Simulation summary

We ran DFT (r2SCAN) on Cu9Zn2Ga [P4/mmm] and found that its states at the Fermi level is 0.27 per eV per atom.

When monoclinic Y₃Pd₃Ga₈ [No. 12] is calculated with DFT (r2SCAN), the states at the Fermi level is 0.32 per eV per atom.